DFT results

Ag2MgF8 in P21/c, monoclinic; r²SCAN; one-dimensional r.m.s. amplitude of vibration of silver atoms at 0 K 0.039 angstrom; one-dimensional r.m.s. amplitude of vibration of magnesium atoms at 0 K 0.054 angstrom; one-dimensional r.m.s. amplitude of vibration of fluorine atoms at 0 K 0.068 angstrom
MgNi2F6 in P-31m, trigonal; r²SCAN+U; one-dimensional r.m.s. amplitude of vibration of magnesium atoms at 0 K 0.050 angstrom; one-dimensional r.m.s. amplitude of vibration of nickel atoms at 0 K 0.040 angstrom; one-dimensional r.m.s. amplitude of vibration of fluorine atoms at 0 K 0.058 angstrom